Calculated properties

Sc2InSi2 in P4/mbm was studied in r²SCAN, where its volume of the conventional unit cell equals 187.3 Å³ and its number of atoms in the cell equals 10.
Within r2SCAN+rVV10, Rb2CaGeBr6 in Fm-3m, cubic is found to have a unit-cell volume (Z = 4) of 1378 Å³ and a volume per atom of 34.45 Å³.
Cu2GaAlO4 in I-4, tetragonal was studied in HSE12, where its unit cell volume equals 182.4 Å³ and its number of formula units Z equals 2.
Sc4ZrZn in P4/mmm, tetragonal was studied in MACE-MPA-0 (machine-learned potential), where its volume of the conventional unit cell equals 135.2 Å³, its number of atoms in the cell equals 6 and its volume per atom equals 22.54 Å³.
Within r²SCAN, MgGeO3 in P21/c is found to have a unit cell volume of 450.4 Å³ and a number of atoms in the cell of 40.
Within r2SCAN+rVV10, Cs2LuReH6 in Fm-3m, cubic is found to have a unit cell volume of 566.8 Å³, a number of formula units Z of 4 and a volume per atom of 14.17 Å³.
Within SevenNet-l3i5+D3(BJ) (machine-learned potential), ZnO in P63/mmc is found to have a unit cell volume of 58.30 Å³ and a number of atoms in the cell of 4.
Within r2SCAN+rVV10, BaBi2F12 in P-1, triclinic is found to have a volume of the conventional unit cell of 214.8 Å³ and a number of atoms in the cell of 15.